DFT results

| Formula | System | Method | Remark | Result |
|---|---|---|---|---|
| a-Sc2O3 | electrons trapped by the film itself, mean over sites | hybrid DFT (HSE06) | this method missed its lab check; a learned potential made the glass; only 1 of 6 sites gave a value | vertical charge transition level above the VBM, charge -1 to -2 5.63 eV; vertical (Franck–Condon) -1 → -2 transition level below the CBM -0.32 eV |
| a-La2O3 | substitutional Au impurity at the La site (Au_La), mean over sites | hybrid DFT (HSE06) | this method missed its lab check; a learned potential made the glass | vertical charge transition level above the VBM, charge -1 to -2 2.94 eV; vertical (Franck–Condon) -1 → -2 transition level below the CBM 1.79 eV |
| a-Al2HfO5 | substitutional In impurity at the Hf site (In_Hf), mean over sites | hybrid DFT (HSE06) | this method missed its lab check; a learned potential made the glass; only 1 of 6 sites gave a value | vertical charge transition level above the VBM, charge -1 to 0 0.01 eV; vertical (Franck–Condon) -1 → 0 transition level below the CBM 5.88 eV; vertical charge transition level above the VBM, charge -1 to -2 6.14 eV; vertical (Franck–Condon) -1 → -2 transition level below the CBM -0.63 eV |
| a-TiO2 | substitutional Mn impurity at the Ti site (Mn_Ti), mean over sites | hybrid DFT (HSE06) | this method missed its lab check; a learned potential made the glass | vertical charge transition level above the VBM, charge -2 to -1 1.51 eV; vertical (Franck–Condon) -2 → -1 transition level below the CBM 2.73 eV |